Computed values

Formula; Space group; Theory; Coefficient of the T-linear term in the electronic heat capacity [mJ/(mol K²)]
CuPdHf2; P4/mmm; PBEsol+DMFT; 9.216
GaCoBa2; R3m; PBEsol+DMFT; 11.324